formula  space group  theory  result
F8 Fe1 Rb2 V1  #13  PBE+U  volume of the unit cell 389.5 Å³; number of formula units Z 2; volume per atom 16.23 Å³
hexagonal cadmium selenide  -  PET-OMat-S (machine-learned potential)  conventional cell volume 119.6 Å³; number of atoms in the cell 4
Ca2 Cu1 Mg2 P3  #194  r2SCAN+rVV10  conventional cell volume (Z = 2) 320.5 Å³; volume per atom 20.03 Å³
B1 La1 Se3  #14  r2SCAN+rVV10  volume of the unit cell 478.2 Å³; number of atoms in the cell 20
V5S8  C2/m  r2SCAN  cell volume V 451.9 Å³; number of atoms in the cell 26
Hg1 Se2 Zn1  #186  r2SCAN+SOC  volume of the unit cell (8 atoms) 206.6 Å³
Hf1 Mo1 Si1  #62  MACE-MPA-0 (machine-learned potential)  cell volume V (12 atoms) 198.0 Å³; volume per atom 16.50 Å³
Ga2 In1 P3  #21  r2SCAN  cell volume (Z = 4) 527.7 Å³; volume per atom 21.99 Å³
Se1 Te4 Zn5  #82  PET-OMat-S+D3(BJ) (machine-learned potential)  cell volume V 540.5 Å³; number of atoms in the cell 20
Rb2LiAlH6  Fm-3m  HSE12  conventional cell volume (40 atoms) 522.1 Å³; volume per atom 13.05 Å³
Hf1 N3 Sc2  #164  r2SCAN  unit cell volume (Z = 6) 411.5 Å³; volume per atom 11.43 Å³
O2 Sc1 Tl1  #46  PBEsol  volume of the conventional unit cell 281.6 Å³; number of atoms in the cell 16
face-centered cubic tungsten  -  PBE  unit cell volume 65.69 Å³; number of atoms in the cell 4
Sb2 Te1 Y3  #164  LDA  unit cell volume 166.3 Å³; number of formula units Z 1
C4 Hf3 Ta1  #123  PET-OMAD-S (machine-learned potential)  conventional cell volume 94.87 Å³; number of atoms in the cell 8
B1 Li1 N4 Si2  #7  PBE  volume of the unit cell 136.3 Å³; number of atoms in the cell 16